Computed values

Calculations on the (110) PbTe₂ surface (space group Pa-3) (terminated by half a layer of Pb₂Te₂ over Te, from the bulk band edges) with r2SCAN+rVV10 yield a surface electron affinity χ of 3.75 eV.
With HSE06 hybrid DFT, we obtain for the (10-1) TlBi₂Cl₇ surface (space group P-1) (terminated by Cl over Cl and 3 Cl, from the bulk band edges) a surface electron affinity χ of 3.75 eV.
Calculations on the (100) AlB₂PAs₂ surface (space group Imm2) (3.5 Å thick film) with SCAN yield a surface electron affinity χ of 4.04 eV.
With HSE06 hybrid DFT, we obtain for the (0001) surface of BaNb2V2O11 (space group R-3m) (ending in half a plane of Ba over O, from the bulk band edges) a surface electron affinity χ of 2.72 eV.